DFT results

1. PbCdSn4S6 (P2/m): optPBE-vdW unit cell volume (12 atoms) 301.9 Å³
2. ordered MgS0.125Se0.875 (P3m1): DFT-r2SCAN unit cell volume (16 atoms) 411.4 Å³
3. η2-AlCu: BLYP unit cell volume (20 atoms) 293.6 Å³
4. BaCd2S3 (Immm): DFT-PBEsol unit cell volume 282.3 Å³, number of formula units Z 2
5. LaMoN3 (R3c): DFT-r2SCAN unit cell volume (hexagonal axes, Z = 6) 393.9 Å³
6. Sc6NiTe2 (P-62m): MACE-MPA-0 (machine-learned potential) unit cell volume (9 atoms) 196.3 Å³
7. ZrTa2N (P4/nmm): DFT-r2SCAN unit cell volume (Z = 2) 123.2 Å³
8. Rh2Pd (P-3m1): DFT-r2SCAN unit cell volume (Z = 1) 42.32 Å³, volume per atom 14.11 Å³
9. InGaP2O8 (C2): DFT-HSE06 unit cell volume 379.3 Å³, number of formula units Z 2
10. Na2PtH4 (I4/mmm): r2SCANh unit cell volume (Z = 2) 179.5 Å³
11. Cu3Be2O5 (P42/mmc): r2SCAN+U unit cell volume (Z = 2) 182.2 Å³, volume per atom 9.110 Å³
12. pyrite-type OsTe2: BLYP unit cell volume 296.1 Å³, number of formula units Z 4
13. ScZr2Cu3Al3 (Amm2): HISS+SOC unit cell volume (18 atoms) 298.9 Å³
14. Hg2ZnBeTe4 (I-42m): r2SCAN+rVV10 unit cell volume (16 atoms) 474.1 Å³
15. Ti4CuGa5 (P4/m): DFT-r2SCAN unit cell volume (10 atoms) 150.9 Å³
16. TaGe3 (I4/mmm): DFT (LDA) unit cell volume (8 atoms) 133.0 Å³
17. Ag3Au5S4 (P1): r2SCAN+rVV10 unit cell volume (Z = 1) 236.4 Å³
18. TaOs6Ir3 (P21/m): DFT-PBE unit cell volume 292.2 Å³, number of atoms in the cell 20
19. La5ScSe6 (C2/m): r2SCAN+rVV10 unit cell volume 642.0 Å³, number of formula units Z 2
20. Ti3Zn2Cd (Cmmm): SOGGA unit cell volume (Z = 2) 189.3 Å³
21. Zr3WGe3Si5 (P2): PET-OMAD-S (machine-learned potential) unit cell volume (12 atoms) 191.1 Å³
22. BaEuCu2Se2F2 (P4mm): PET-OMat-S (machine-learned potential) unit cell volume (8 atoms) 155.8 Å³
23. Sn7Ge5Pb2 (Cm): DFT-PBEsol unit cell volume 867.5 Å³, number of formula units Z 2
24. Rb2NiFeCl6 (P4/mmm): r2SCAN+U+rVV10 unit cell volume 234.3 Å³, number of formula units Z 1